DFT-PBE gives Ti$_4$Nb$_3$Sn in P4/mmm a total magnetic moment per formula unit of 0.00 μB.